Computed values

| Compound | Symmetry | Theory | Result |
|---|---|---|---|
| Ba2SiTe2S2 | P21/m | r²SCAN+rVV10 | Ba root mean square displacement (1D RMSD) at 298 K 0.118 Å; Si root mean square displacement (1D RMSD) at 298 K 0.105 Å; Te root mean square displacement (1D RMSD) at 298 K 0.124 Å; S root mean square displacement (1D RMSD) at 298 K 0.115 Å |
| ordered In0.5Ga0.5O | R-3m | r²SCAN | In root mean square displacement (1D RMSD) at 298 K 0.081 Å; Ga root mean square displacement (1D RMSD) at 298 K 0.062 Å; O root mean square displacement (1D RMSD) at 298 K 0.068 Å |
| Ba2CaAl2As4 | C2/m | r²SCAN+rVV10 | Ba root mean square displacement (1D RMSD) at 298 K 0.107 Å; Ca root mean square displacement (1D RMSD) at 298 K 0.098 Å; Al root mean square displacement (1D RMSD) at 298 K 0.095 Å; As root mean square displacement (1D RMSD) at 298 K 0.093 Å |
| Hg3BeTe4 | I-42m | r²SCAN+rVV10 | Hg root mean square displacement (1D RMSD) at 298 K 0.181 Å; Be root mean square displacement (1D RMSD) at 298 K 0.128 Å; Te root mean square displacement (1D RMSD) at 298 K 0.130 Å |
| aluminium nitride | P42/mnm | r²SCAN | Al root mean square displacement (1D RMSD) at 298 K 0.057 Å; N root mean square displacement (1D RMSD) at 298 K 0.060 Å |
| molybdenum diphosphide | Cmc21 | r²SCAN | Mo root mean square displacement (1D RMSD) at 298 K 0.047 Å; P root mean square displacement (1D RMSD) at 298 K 0.060 Å |
| BaPt2P3 | P21/c | r²SCAN | Ba root mean square displacement (1D RMSD) at 298 K 0.143 Å; Pt root mean square displacement (1D RMSD) at 298 K 0.083 Å; P root mean square displacement (1D RMSD) at 298 K 0.080 Å |
| MgGe(PO4)2 | C2/m | r²SCAN | Mg root mean square displacement (1D RMSD) at 298 K 0.089 Å; Ge root mean square displacement (1D RMSD) at 298 K 0.058 Å; P root mean square displacement (1D RMSD) at 298 K 0.058 Å; O root mean square displacement (1D RMSD) at 298 K 0.075 Å |
| YAlC | Cmcm | r²SCAN+rVV10 | Y root mean square displacement (1D RMSD) at 298 K 0.064 Å; Al root mean square displacement (1D RMSD) at 298 K 0.074 Å; C root mean square displacement (1D RMSD) at 298 K 0.071 Å |
| CuFeS2 | I-42d | r²SCAN | Cu root mean square displacement (1D RMSD) at 298 K 0.122 Å; Fe root mean square displacement (1D RMSD) at 298 K 0.099 Å; S root mean square displacement (1D RMSD) at 298 K 0.100 Å |
| La2AlVO6 | P21/c | r²SCAN+U | La root mean square displacement (1D RMSD) at 298 K 0.069 Å; Al root mean square displacement (1D RMSD) at 298 K 0.058 Å; V root mean square displacement (1D RMSD) at 298 K 0.054 Å; O root mean square displacement (1D RMSD) at 298 K 0.081 Å |
| MgZrRhAl | F-43m | r²SCAN | Mg root mean square displacement (1D RMSD) at 298 K 0.089 Å; Zr root mean square displacement (1D RMSD) at 298 K 0.068 Å; Rh root mean square displacement (1D RMSD) at 298 K 0.074 Å; Al root mean square displacement (1D RMSD) at 298 K 0.079 Å |
| SrP3 | C2/m | r²SCAN | Sr root mean square displacement (1D RMSD) at 298 K 0.107 Å; P root mean square displacement (1D RMSD) at 298 K 0.097 Å |
| Ba4SnSb4 | P42/nmc | r²SCAN+rVV10 | Ba root mean square displacement (1D RMSD) at 298 K 0.125 Å; Sn root mean square displacement (1D RMSD) at 298 K 0.108 Å; Sb root mean square displacement (1D RMSD) at 298 K 0.123 Å |
| ZrWO4 | I41/amd | r²SCAN+U | Zr root mean square displacement (1D RMSD) at 298 K 0.056 Å; W root mean square displacement (1D RMSD) at 298 K 0.047 Å; O root mean square displacement (1D RMSD) at 298 K 0.064 Å |
| tetratin triphosphide | R-3m | r²SCAN | Sn root mean square displacement (1D RMSD) at 298 K 0.099 Å; P root mean square displacement (1D RMSD) at 298 K 0.092 Å |
| BaGe | Cmcm | r²SCAN | Ba root mean square displacement (1D RMSD) at 298 K 0.110 Å; Ge root mean square displacement (1D RMSD) at 298 K 0.109 Å |
| InSiTe3 | P-31m | r²SCAN+rVV10 | In root mean square displacement (1D RMSD) at 298 K 0.137 Å; Si root mean square displacement (1D RMSD) at 298 K 0.115 Å; Te root mean square displacement (1D RMSD) at 298 K 0.121 Å |
| Sr2ZnUO6 | P21/c | r²SCAN | Sr root mean square displacement (1D RMSD) at 298 K 0.092 Å; Zn root mean square displacement (1D RMSD) at 298 K 0.081 Å; U root mean square displacement (1D RMSD) at 298 K 0.063 Å; O root mean square displacement (1D RMSD) at 298 K 0.099 Å |
| ScGaAl2O6 | C2/c | r²SCAN | Sc root mean square displacement (1D RMSD) at 298 K 0.066 Å; Ga root mean square displacement (1D RMSD) at 298 K 0.066 Å; Al root mean square displacement (1D RMSD) at 298 K 0.062 Å; O root mean square displacement (1D RMSD) at 298 K 0.071 Å |
| MgTiN2 | Pnma | r²SCAN | Mg root mean square displacement (1D RMSD) at 298 K 0.068 Å; Ti root mean square displacement (1D RMSD) at 298 K 0.061 Å; N root mean square displacement (1D RMSD) at 298 K 0.066 Å |
| SrLaCuTe2S | Cmcm | r²SCAN+rVV10 | Sr root mean square displacement (1D RMSD) at 298 K 0.113 Å; La root mean square displacement (1D RMSD) at 298 K 0.092 Å; Cu root mean square displacement (1D RMSD) at 298 K 0.203 Å; Te root mean square displacement (1D RMSD) at 298 K 0.097 Å; S root mean square displacement (1D RMSD) at 298 K 0.097 Å |
| Ca5Sb3F | I4/mcm | r²SCAN+rVV10 | Ca root mean square displacement (1D RMSD) at 298 K 0.113 Å; Sb root mean square displacement (1D RMSD) at 298 K 0.099 Å; F root mean square displacement (1D RMSD) at 298 K 0.104 Å |
| spinel CuTi2S4 | - | r²SCAN | Cu root mean square displacement (1D RMSD) at 298 K 0.095 Å; Ti root mean square displacement (1D RMSD) at 298 K 0.100 Å; S root mean square displacement (1D RMSD) at 298 K 0.085 Å |